According to vdW-DF-cx, Al<sub>Mn</sub><sup>×</sup> in tetragonal MnPdAl<sub>2</sub> (No. 123) (32-atom cell) has a DOS within ~0.4 eV of E<sub>F</sub> of 0.477 states/eV per atom, a spin polarization near E<sub>F</sub> of -18.48 %, a total spin moment per cell of 15.39 μB and a maximum spin magnetic moment on a single atom of 2.331 μB.

According to HISS+SOC, orthorhombic Nb<sub>16</sub>CuPt (No. 65) has a DOS within ~0.4 eV of E<sub>F</sub> of 0.780 states/eV per atom.

At the optB88-vdW level, Sr<sub>i</sub><sup>×</sup> in orthorhombic Sr<sub>5</sub>Pd<sub>2</sub>Ag (No. 69) (32-atom cell) shows a DOS within ~0.4 eV of E<sub>F</sub> of 0.638 states/eV per atom.

At the DFT (LDA) level, Nb4Mn4Ni4AlGa3 (P-43m) shows a DOS within ~0.4 eV of E<sub>F</sub> of 0.848 states/eV per atom and a mixing energy relative to NbMnNiAl and NbMnNiGa in the F-43m structure of -0.067 meV per atom.